Simulation summary

crystal	symmetry	system	theory	remark	result
tetragonal CoIrNiTa	I-4m2	with the lattice vectors of TaIrPtNi	PBEsol+SOC	-	density of states N(E) averaged over approximately EF ± 0.2 eV 1.210 states/eV per atom; max. atomic spin moment ms 0.810 μ_B; maximum absolute local orbital moment 0.073 μ_B
trigonal La3Sb2Te	P-3m1	-	DFT (LDA)	-	density of states N(E) averaged over approximately EF ± 0.2 eV 0.360 states/eV per atom
D019 Ir3Mo	-	-	OFR2	doubtful	density of states N(E) averaged over approximately EF ± 0.2 eV 0.668 states/eV per atom
hexagonal BaInPd	P-6m2	-	DFT (LDA)	-	density of states N(E) averaged over approximately EF ± 0.2 eV 0.734 states/eV per atom; Fermi velocity averaged over the Fermi surface 4.808 10⁵ m/s; c11 78.55 GPa; c12 81.42 GPa; c13 34.56 GPa; c33 46.62 GPa